Q: What does r2SCAN+D3(BJ) give for Hg2TeO4 (space group P2/c, No. 13)?
A: The volume of the unit cell is 262.4 Å³, the number of atoms in the cell is 14 and the volume per atom is 18.74 Å³.

Task: estimate the DFT (LDA) result for ordered In0.25Ga0.5Al0.25Sb (space group C2, No. 5).
Answer: volume of the unit cell 465.9 Å³ and number of atoms in the cell 16

Task: estimate the DFT-PBEsol result for MoPt2-type VNi2.
Answer: volume of the unit cell 65.93 Å³ and number of formula units Z 2

Task: estimate the RPBE result for PtCuGe2 (space group Pnnm, No. 58).
Answer: volume of the unit cell 137.0 Å³ and number of atoms in the cell 8

Task: estimate the rev-vdW-DF2 result for SnGeSe2 (space group Pmc2_1, No. 26).
Answer: volume of the unit cell 202.0 Å³ and number of formula units Z 2

Q: What does r2SCAN+rVV10 give for FrGaP (space group Immm)?
A: The volume of the unit cell is 400.9 Å³, the number of atoms in the cell is 12 and the volume per atom is 33.41 Å³.

Q: What does DFT-r2SCAN give for Ni3BeSi2 (space group Pnma, No. 62)?
A: The volume of the unit cell (Z = 4) is 262.6 Å³.

Task: estimate the r2SCAN+U, at 300 K with vibrations result for perovskite potassium nickel trifluoride.
Answer: volume of the unit cell 65.90 Å³, number of formula units Z 1 and volume per atom 13.18 Å³

Q: What does DFT-r2SCAN give for Au2GeS3 (space group Imm2, No. 44) (remark: doubtful: it relaxed to a cell whose proportions differ from the given one's by over 8%)?
A: The volume of the unit cell is 277.3 Å³ and the number of formula units Z is 2.

Task: estimate the PET-OMat-S (machine-learned potential) result for ZnGaSbS (space group Cm, No. 8).
Answer: volume of the unit cell 203.1 Å³ and number of formula units Z 2

Task: estimate the r2SCAN+SOC result for ScHf3C2S2 (space group P3m1, No. 156).
Answer: volume of the unit cell 119.5 Å³ and number of atoms in the cell 8

Q: What does DFT-PBEsol give for PdCuIn2Bi (space group P3m1, No. 156)?
A: The volume of the unit cell is 105.1 Å³ and the number of atoms in the cell is 5.